V2Mo2O7 (C2/m) was studied in PBEsol, where its unit cell volume equals 266.2 Å³ and its number of formula units Z equals 2.